* RbPt2S3 (space group R-3m): DFT (PBEsol) E_form -0.72 eV/atom
* NiScSn₂ (space group Cmcm, No. 63): r2SCAN meta-GGA E_form -0.31 eV/atom
* Ca2CuAu4Si3 (space group P-4m2): r2SCAN meta-GGA E_form -0.48 eV/atom
* GaIr₂SnSr₂ (space group P4mm, No. 99): vdW-DF3-opt1 E_form -0.53 eV/atom
* MgPdTe (space group F-43m): HSE06 hybrid DFT (remark: doubtful: it includes the strain energy of another functional's geometry) E_form -0.89 eV/atom
* PbSeTe₂Zn₂ (space group P3m1, No. 156): DFT (PBEsol) E_form -0.32 eV/atom
* Ge₂TeY₃ (space group Pmmn, No. 59): r2SCAN meta-GGA E_form -1.17 eV/atom
* Na₂O₃Si (space group Cmc2₁, No. 36): SCAN E_form -2.58 eV/atom; vs expt.: formation enthalpy -1554.9 kJ/mol (298 K)
* Na₂S₆UZr₂ (space group C2/m, No. 12): r2SCAN meta-GGA E_form -1.77 eV/atom
* AsGaSe₅Sr₂ (space group Cmc2₁, No. 36): r²SCAN+rVV10 E_form -1.30 eV/atom
* FeNi6Au (space group P4/mmm): r2SCAN meta-GGA E_form -0.01 eV/atom
* GaNi₂₀V₆Zn (space group P2₁/m, No. 11): r2SCAN meta-GGA E_form -0.21 eV/atom
* C₁₃H₁₄ClN₅ (space group P-1, No. 2): r²SCAN+rVV10 E_form -0.01 eV/atom
* AcK₂O₇Ru₂ (space group I4/mmm, No. 139): r2SCAN meta-GGA E_form -1.95 eV/atom
* Ba₅Cd₃Zn₃ (space group P-6m2, No. 187): r2SCAN meta-GGA E_form -0.24 eV/atom
* AuGaPdSc (space group F-43m, No. 216): r2SCAN meta-GGA E_form -0.74 eV/atom